CsEuF3 (space group Pm-3m) by r2SCAN -> states at the Fermi level per eV per atom of its element (Eu 5d) 0.001, states at the Fermi level per eV per atom of its element (Eu 4f) 0.64, states at the Fermi level per eV per atom of its element (F 2p) 0.003
Ge/AlP0.875Sb0.125 on GaAs(110) by HSE06 + spin-orbit coupling -> hole barrier from the first layer into the second 1.208 eV, calculated first layer's gap 0.711 eV, calculated second layer's gap 1.683 eV